First-principles data

YPd4Si (space group Cmmm) by r2SCAN → reflectivity (450 nm) 50 %, reflectivity (550 nm) 58 %, reflectivity (633 nm) 64 %, reflectivity (650 nm) 65 %
NbNi4 (space group Imma) by r2SCAN → formation enthalpy -0.2 eV per atom
MgTiNi2Sb2 (space group I-42d), holes by HSE06 + spin-orbit coupling → thermopower S with 1e+18 carriers/cm³ at 600 K 407 μV K⁻¹, thermopower S with 1e+19 carriers/cm³ at 600 K 388 μV K⁻¹, thermopower S with 1e+20 carriers/cm³ at 600 K 221 μV K⁻¹, thermopower S with 1e+21 carriers/cm³ at 600 K 102 μV K⁻¹
BaAl4S7 (space group Pmn21), interstitial Ba by r2SCAN with HSE06 band edges (remark: further charges may be stable) → unpaired electron count at charge +2 0.00, unpaired electron count at charge +1 1
Au4GaSn (space group C2/m) by r2SCAN → Fermi-level DOS including spin-orbit effects 0.39 per eV per atom
Hg2GeSe4 (space group I-4) by r2SCAN+rVV10 → mean atoms-in-molecules (AIM) charge on Hg 0.41 e, mean atoms-in-molecules (AIM) charge on Ge 1.00 e, mean atoms-in-molecules (AIM) charge on Se -0.45 e
LiCd2AlSe4 (space group I-42m) by PET-MAD-S 1.6 (machine-learned potential) → volume per atom 26 Å³/atom
NaPu(CO3)2 (space group Pmc21) by r2SCAN → energy above the ground-state hull 0.0 meV atom⁻¹, crystal binding energy relative to isolated atoms 5.85 eV per atom, crystallographic density Dx 5.55 g/cm³, SOC-corrected formation energy -2.181 eV per atom
YMg14Bi (space group Amm2) by r2SCAN → electric field gradient Vzz at Y -1.87 ×10²¹ V/m², asymmetry parameter η of the Y EFG tensor 0.56, electric field gradient Vzz at Bi -49.4 ×10²¹ V/m², asymmetry parameter η of the Bi EFG tensor 0.59, modulus of the bismuth nuclear quadrupole coupling e²Qq/h 504 MHz, maximum bismuth nuclear quadrupole resonance (NQR) frequency 81.6 MHz
I41/amd YVO4(100) on R-3m KHoS2(0001) by r2SCAN+rVV10 with HSE06 band edges (remark: 4f levels left out) → ΔEv (film relative to the substrate) -3.87 eV, ΔEc (film relative to the substrate) -2.59 eV
K2Li2TiSe4 (space group C222) by PBEsol → lowest zone-center optical phonon frequency (negative if imaginary) 29.14 cm-1, ε∞ (isotropic average) 4.497, zero-frequency electronic refractive index (directional average) 2.121
(0 0 1)-oriented NiSeO4 surface (space group Cmcm), a half layer of Ni termination above O by r2SCAN+U → theoretical band gap at the surface 2.79 eV
Mg2AgAl (space group Amm2) by r2SCAN → Ag 4d orbital occupancy per atom 9.8, centroid of the occupied Ag 4d PDOS (EF = 0) -5.65 eV, Al 3p orbital occupancy per atom 3.2, centroid of the occupied Al 3p PDOS (EF = 0) -2.95 eV
Y2SeS2 (space group Immm), holes by HSE06 + spin-orbit coupling → thermopower S with 1e+18 carriers/cm³ at 900 K 727 μV K⁻¹, thermopower S with 1e+19 carriers/cm³ at 900 K 529 μV K⁻¹, thermopower S with 1e+20 carriers/cm³ at 900 K 334 μV K⁻¹, thermopower S with 1e+21 carriers/cm³ at 900 K 159 μV K⁻¹
ZrCu4ZnAl2 (space group P4/mmm) by HSE06 → formation enthalpy -0.2 eV per atom
Al3BAs4 (space group Amm2), at the lattice parameters of Al3BP4 by TASK → theoretical direct band gap 1.272 eV